## β-Hf2O(PO4)2
r²SCAN results
energy above hull: 5 meV/atom
cohesive energy: 6.58 eV/atom
density: 5.50 g/cm³
formation energy with spin-orbit coupling: -3.112 eV/atom

## RhPb (P6/mmm), (10-11) surface, ending in Pb over RhPb
r²SCAN results
work function: 4.11 eV

## GaAlN2 (P3m1), neutral Ga vacancy
r²SCAN results
change of the net moment by a vacancy: 3 μB

## TiV2C3 (#12)
r²SCAN results
electrons per atom (filled shells, Ti 3d): 2.8
electrons per atom (filled shells, V 3d): 3.7
band centre from the Fermi level (filled shells, V 3d): -3.68 eV
electrons per atom (filled shells, C 2p): 3.3
band centre from the Fermi level (filled shells, C 2p): -4.22 eV

## AlPS4 (#12)
r²SCAN+rVV10 shifted to the HSE06 gap results
refractive index at long wavelengths: 2.38
electronic permittivity: 5.66
refractive index at 589 nm: 2.48
birefringence at long wavelengths: 0.255
birefringence at 589 nm: 0.301
Abbe number: 18

## CaAl2P2 (#166)
PBEsol results
lowest optical phonon at the zone centre (negative if imaginary): 119.2 cm⁻¹
mean lattice thermal conductivity at 300 K: 17.91 W/(m K)
lattice thermal conductivity across the c axis at 300 K: 19.09 W/(m K)
lattice thermal conductivity along the c axis at 300 K: 15.57 W/(m K)
mean lattice thermal conductivity at 300 K with a single isotope of each element: 18.18 W/(m K)

## VCo2Ni8 (C2/m)
r²SCAN results
elastic constant (C11): 363 GPa
elastic constant (C12): 187 GPa
elastic constant (C13): 106 GPa
elastic constant (C22): 292 GPa
elastic constant (C23): 194 GPa
elastic constant (C33): 356 GPa

## Cs3GeAsSe5 (#14)
r²SCAN+rVV10 results
energy above hull: 0.0 meV/atom
cohesive energy: 3.25 eV/atom
density: 4.45 g/cm³
expt.: Cs3GeAsSe5 (monoclinic): density 4.327 g/cm³ (X-ray density)